crystal & space group & functional & remark & result \\
\hline
tetragonal In3NaP2Te2 & P-4m2 & r2SCAN meta-GGA & - & theoretical direct gap Eg^dir 0.87 eV \\
tetragonal nickel rhodite (NiRh2O4) & I41md & GW (G₀W₀@r2SCAN) & - & theoretical direct gap Eg^dir 1.37 eV; theoretical fundamental gap including spin–orbit effects 1.32 eV; renormalisation factor Z at the valence-band maximum 0.69; Z factor at the conduction band edge 0.58 \\
C12H8Cl2O9Pb2S2 & P-1 & HSE06 hybrid DFT & - & theoretical direct gap Eg^dir 4.03 eV; theoretical fundamental gap including spin–orbit effects 3.80 eV; theoretical SOC-corrected minimum direct gap 3.80 eV \\
rhombohedral La2TeF4 & R-3m & r2SCAN meta-GGA & - & theoretical direct gap Eg^dir 2.40 eV; theoretical fundamental gap including spin–orbit effects 2.16 eV \\
hexagonal ordered LaI1.5Cl1.5 & P-6 & HSE06 hybrid DFT & - & theoretical direct gap Eg^dir 3.85 eV; theoretical fundamental gap including spin–orbit effects 3.55 eV \\
triclinic Np3PaRb2O12 & P1 & HSE06 hybrid DFT & - & theoretical direct gap Eg^dir 3.19 eV \\
orthorhombic DyBa2TlS5 & Cmc21 & HSE06 hybrid DFT & 4f levels left out & theoretical direct gap Eg^dir 1.69 eV; theoretical fundamental gap including spin–orbit effects 1.66 eV; theoretical SOC-corrected minimum direct gap 1.66 eV \\
rhombohedral RhScF6 & R-3 & HSE06 hybrid DFT & - & theoretical direct gap Eg^dir 4.32 eV; theoretical fundamental gap including spin–orbit effects 4.20 eV; theoretical SOC-corrected minimum direct gap 4.27 eV \\
cubic NpLuBa2O6 & Fm-3m & HSE06 hybrid DFT & - & theoretical direct gap Eg^dir 3.04 eV \\
monoclinic PuBaNa2Cl8 & P2/m & r2SCAN+rVV10 & - & theoretical direct gap Eg^dir 0.57 eV; theoretical fundamental gap including spin–orbit effects 0.67 eV \\
orthorhombic CrMnBO4 & Pnma & r2SCAN+U & - & theoretical direct gap Eg^dir 1.83 eV \\
orthorhombic RuTi3O8 & Immm & GW (G₀W₀@HSE06) & - & theoretical direct gap Eg^dir 1.87 eV; renormalisation factor Z at the valence-band maximum 0.75; Z factor at the conduction band edge 0.76 \\
hexagonal LaHICl & P63mc & HSE06 hybrid DFT & - & theoretical direct gap Eg^dir 4.59 eV; theoretical fundamental gap including spin–orbit effects 4.24 eV; theoretical SOC-corrected minimum direct gap 4.29 eV \\
W2MoSe6 & P3m1 & HSE06 hybrid DFT & - & theoretical direct gap Eg^dir 1.65 eV; theoretical fundamental gap including spin–orbit effects 1.37 eV; theoretical SOC-corrected minimum direct gap 1.37 eV \\
orthorhombic NiZn2O4 & Imma & HSE06 hybrid DFT & - & theoretical direct gap Eg^dir 0.96 eV \\
orthorhombic Ti3GeO8 & C222 & HSEsol & - & theoretical direct gap Eg^dir 4.07 eV; volumetric mass density 4.38 g/cm^3; energy above the convex hull of competing phases 32 meV per atom \\